Calculated properties

compound, symmetry, functional, result
coesite (SiO2), C2/c, DFT (PBEsol), unit cell volume 555.8 Å³; number of atoms in the cell 48; volume per atom 11.58 Å³
Ta2W4Ru, R-3m, DFT (PBEsol), "unit cell volume (hexagonal axes, 21 atoms) 333.3 Å³"
Sr5Mo2N7, P-1, r2SCAN meta-GGA, unit cell volume (28 atoms) 499.5 Å³
TaSe2, P63/mmc, PBE+D3(BJ), unit cell volume 129.0 Å³; number of atoms in the cell 6
BiScO3, R3c, r2SCAN+rVV10, "unit cell volume (hexagonal axes, Z = 6) 405.9 Å³"
Y2AgSe, R-3m, r2SCAN+rVV10, "unit cell volume (hexagonal axes, 12 atoms) 299.5 Å³"
TlMgInCl6, P-31c, r2SCAN+rVV10, unit cell volume 510.7 Å³; number of formula units Z 2
GaB2N2P, P3m1, DFT (PBE), unit cell volume 59.56 Å³; number of atoms in the cell 6
CaCO3, Pnma, PET-OMat-S (machine-learned potential), unit cell volume 258.0 Å³; number of atoms in the cell 20
LaBiAl2O6, I-42m, MACE-MPA-0 (machine-learned potential), unit cell volume (20 atoms) 223.7 Å³
TlNaNiF4, I4mm, PET-OMat-S (machine-learned potential), unit cell volume (14 atoms) 223.7 Å³
Hf2GeN2O3, Cmc21, DFT (PBEsol), unit cell volume (Z = 4) 418.9 Å³
KNaAl2Te4, I422, vdW-DF-cx, unit cell volume 486.5 Å³; number of formula units Z 2; volume per atom 30.40 Å³
Co2NiPt3, P21/m, r2SCAN meta-GGA, unit cell volume (Z = 2) 159.6 Å³
CdAl3Sb5, P21, r2SCAN+rVV10, unit cell volume (36 atoms) 1122 Å³
Sc6Te3S2, C2, r2SCAN+SOC, unit cell volume (22 atoms) 516.0 Å³